We ran r2SCAN on ZnRuTaO₆ (P4₂nm, #102) and found that its net magnetization is 0.00 μB/atom.
When Rh₄PdPt₄ (I4/mmm, #139) is calculated with r2SCAN, the formation energy is -0.01 eV atom⁻¹.
When PtAu (R-3m) is calculated with r2SCAN, the worst-axis resistivity scaling figure of merit ρ_0 × λ is 12.1 ×10⁻¹⁶ Ω m².
We ran r2SCAN on Ca3Ga2Ge2 (C2/m) and found that its elastic stiffness constant C11 is 97.7 GPa, its elastic stiffness constant C12 is 21.4 GPa, its elastic stiffness constant C13 is 28.8 GPa, its elastic stiffness constant C22 is 108 GPa, its elastic stiffness constant C23 is 24.2 GPa and its elastic stiffness constant C33 is 105 GPa.